Calculated properties

With r²SCAN+U, we obtain for BiCoTeO$_6$ (P$\bar{3}$1c) a calculated density of 7.31 g cm⁻³ and a formation energy with respect to competing phases of -43 meV/atom. Calculations on T′-phase neodymium copper oxide (DFT+U geometry obtained with the r2SCAN functional) with r²SCAN+U with independent particles and HSE06's gap, where absorption reaches 1 per μm (remark: by direct transitions alone, 0.88 eV above the indirect gap; 4f levels left out) yield a computed optical gap of 3.21 eV. Calculations on CsYAuTe$_3$ (Cmcm) with r²SCAN+rVV10 yield an yttrium 4d density of states at the Fermi energy per eV per yttrium atom of 0.14, a gold 5d density of states at the Fermi energy per eV per gold atom of 0.34, a tellurium 5s density of states at the Fermi energy per eV per tellurium atom of 0.004 and a tellurium 5p density of states at the Fermi energy per eV per tellurium atom of 0.67. With PBEsol, we obtain for MnPt2 (C2/m) a cell volume per atom of 14.3 Å³ per atom. Calculations on AmMoO$_4$ (C2/c) with r²SCAN+U yield a compression modulus of 132 GPa. Calculations on iron palladium (I4$_1$/amd) ((001) biaxial strain, ε = +1%) with r2SCAN (remark: doubtful) yield a lowest ω$_{opt}$(Γ) (< 0 if imaginary) of -219.7 1/cm. Calculations on Ta$_4$Nb$_2$W$_3$ (P$\bar{3}$m1) with r2SCAN yield an imaginary dielectric function ε$_2$ (interband only) at 3 eV of 18 and an imaginary dielectric function ε$_2$ (interband only) at 5 eV of 20. Calculations on HgNpSnI$_6$ (P312) with r²SCAN+rVV10 yield a magnetic moment per atom of 0.00 μ_B/atom.